Calculated properties

compound & space group & case & theory & remark & result & experiment \\
\hline
RbPaS3 & Pm-3m & S vacancy & r²SCAN+rVV10 with HSE06 band edges & further charges may be stable & zero-phonon energy for hole capture at a centre of charge +1 1.12 eV; relaxation energy E$_{rel}$ (hole capture, initial charge +1) 0.27 eV; mean phonon energy E$_{ph}$ for capture of a hole by the +1 charge state 46 meV; lower bound on the HR factor for hole capture at charge +1 5.9; classical barrier for nonradiative hole capture in charge state +1 0.67 eV; emission maximum assuming radiative hole capture by a center of charge +1 0.85 eV & - \\
potassium lead bromide (K$_{2}$PbBr$_{6}$) & #87 & - & HSEsol & - & calculated smallest valence-to-conduction band gap at the same k-point 1.723 eV; median of the energy distribution of optical transitions 7.312 eV & - \\
Pb5S2SeTe2 & Imm2 & - & DFT (r2SCAN) & - & direction-averaged hole mass m$_{h}$ (harmonic mean) 0.136 m0 & - \\
Sr2LaTaO6 & C2/m & - & HSE06+BSE & doubtful & lowest direct exciton binding energy 0.943 eV; first bright exciton energy E$_{X}$ 4.784 eV; refractive index n at 589 nm with electron-hole interaction 2.076 & - \\
C$_{8}$H$_{12}$N$_{6}$O$_{3}$ & #2 & - & r²SCAN+rVV10 & - & nearest-neighbour H–O distance 0.98 angstrom; nearest-neighbour H–N distance 1.01 angstrom; nearest-neighbour C–H distance 1.08 angstrom; nearest-neighbour C–O distance 1.27 angstrom; nearest-neighbour C–N distance 1.30 angstrom & - \\
Y-Ni-Bi compound Y$_{5}$Ni$_{2}$Bi & #140 & - & DFT (r2SCAN) & metallic, and in good metals electrons carry most of the heat & ratio of bulk modulus to shear modulus 2.83; v$_{l}$ 3.80 km s⁻¹; transverse sound velocity 1.86 km s⁻¹; average sound speed v$_{avg}$ 2.09 km s⁻¹; Θ$_{D}$ 213 K; κ$_{min}$ 0.49 W/(m·K) & - \\
CsNa(BH4)2 & R-3m & - & r²SCAN with spin–orbit coupling & - & r2SCAN band gap with spin-orbit coupling 5.97 eV & - \\
ordered Hf$_{0.5}$Ti$_{1.5}$SiC$_{3}$ & #156 & - & TASK & - & calculated band gap 1.17 eV & - \\
TiVMn2 & P4/mmm & - & r²SCAN with spin–orbit coupling & - & spin-only saturation magnetization μ₀M_s 0.24 T & - \\
tungsten rhenium carbide (W$_{4}$Re$_{2}$C$_{5}$) & #160 & - & DFT (r2SCAN) & - & ΔE$_{f}$ -0.09 eV/atom & - \\
Ti-Rh-Ga compound TiRh$_{5}$Ga$_{2}$ & #139 & - & DFT (r2SCAN) & - & incompressibility 230 GPa & - \\
sodium yttrium iridium oxide (NaYIrO$_{4}$) & #38 & - & DFT (r2SCAN) & - & atomic volume 11.6 Å3/atom & - \\
La2NiGa2 & C2/m & - & DFT (r2SCAN) & - & Ga 4s orbital occupancy per atom 1.2; gallium 4s band centre (filled states only, Fermi level at zero) -6.16 eV; Ga 4p orbital occupancy per atom 2.2; gallium 4p band centre (filled states only, Fermi level at zero) -1.77 eV & - \\
ThGeTe & #139 & - & r²SCAN+rVV10 & - & hyperbolic bandwidth 0.64 eV; mean ε2 over 800–2500 nm (interband only, no Drude term) 4.8 & - \\
calcium neptunium technetium oxide (CaNpTcO$_{6}$) & #163 & - & DFT (r2SCAN) & - & electron DOS effective mass 12 m0; effective density of states in the conduction band at room temperature 9.8e+20 cm^-3; CB1–CB2 separation within the CBM spin channel 0.00 eV; energy separation to the opposite-spin conduction band minimum 0.04 eV; hole mass 2.5 m0; hole DOS effective mass 2.4 m0 & - \\
TmNi2B2C & I4/mmm & - & revPBE+D3 & 4f moments left out & total magnetic moment per atom 0.00 μ_B/atom & - \\
magnesium iridium fluoride (MgIrF$_{6}$) & #148 & - & hybrid DFT (HSE06) & - & largest absolute integrated magnetization in any Ir atomic sphere 0.55 Bohr magnetons & - \\
K$_{2}$AlF$_{5}$·H$_{2}$O & #63 & vacant fluorine site, site 8e at 0.2 0 0 & DD-RSH-CAM & - & (0/+) defect level above the top of the valence band 9.47 eV; (0/+) defect level below the bottom of the conduction band 3.06 eV; (−/0) defect level above the top of the valence band 10.38 eV; (−/0) defect level below the bottom of the conduction band 2.15 eV & - \\
CrSn(PO4)2 & P21/m & - & r²SCAN+U & - & one-dimensional r.m.s. amplitude of vibration of chromium atoms at 298 K 0.088 angstrom; one-dimensional r.m.s. amplitude of vibration of tin atoms at 298 K 0.074 angstrom; one-dimensional r.m.s. amplitude of vibration of phosphorus atoms at 298 K 0.075 angstrom; one-dimensional r.m.s. amplitude of vibration of oxygen atoms at 298 K 0.096 angstrom & - \\
γ-lithium beryllium silicate & - & - & DFT (r2SCAN) & - & elastic tensor component C$_{11}$ 196 GPa; elastic tensor component C$_{12}$ 48.0 GPa; elastic tensor component C$_{13}$ 82.4 GPa; elastic tensor component C$_{22}$ 202 GPa; elastic tensor component C$_{23}$ 87.8 GPa; elastic tensor component C$_{33}$ 214 GPa & - \\
C$_{3}$H$_{9}$Br$_{3}$P$_{2}$ & #14 & - & hybrid DFT (HSE06) & - & calculated band gap 3.46 eV & - \\
Ti-Rh-Ga compound Ti$_{6}$Rh$_{7}$Ga$_{16}$ & #225 & - & DFT (r2SCAN) & - & perceptual lightness L* 80; CIELAB red-green coordinate a* -1; CIELAB b* 11; C* (CIELAB color) 11 & - \\
Nb3TeBr4Cl3 & P3m1 & - & r²SCAN+rVV10 & - & shear modulus 15 GPa; Young's modulus 37 GPa & - \\
tetragonal perovskite potassium niobium oxide & - & - & TPSSh & - & calculated smallest valence-to-conduction band gap at the same k-point 3.329 eV & - \\
C8H2F4Se4 & C2/m & at 4.5 GPa & rVV10 & doubtful & electron effective mass 1.60 m0 & - \\
vanadium chromium silicide (V$_{2}$Cr$_{3}$Si) & #164 & - & DFT (r2SCAN) & - & atomic volume 12.6 Å3/atom & - \\
Co-Pt compound Co$_{3}$Pt$_{5}$ & #65 & no spin & DFT (r2SCAN) & - & average DOS within approximately ±0.4 eV of the Fermi level 1.915 states/eV per atom & - \\
Ti-V-Co compound Ti$_{2}$VCo$_{3}$ & #164 & - & DFT (r2SCAN) & - & reflectance at a wavelength of 450 nm 54 %; reflectance at a wavelength of 550 nm 50 %; reflectance at a wavelength of 633 nm 48 %; reflectance at a wavelength of 650 nm 48 % & - \\
strontium iron oxide (SrFe$_{2}$O$_{5}$) & #12 & - & r²SCAN+U & - & atomic volume 12.2 Å3/atom & - \\
gallium antimonide (GaSb) & #139 & - & DFT (r2SCAN) & - & incompressibility 60 GPa & GaSb (zincblende, F-43m): bulk modulus = 56.3 GPa \\
nickel palladium phosphide (NiPd$_{5}$P) & #123 & - & DFT (r2SCAN) & - & total magnetic moment per atom 0.00 μ_B/atom & - \\
Ca2HfZrP4 & P2/m & - & BEEF-vdW & - & ΔE$_{f}$ -1.28 eV/atom & - \\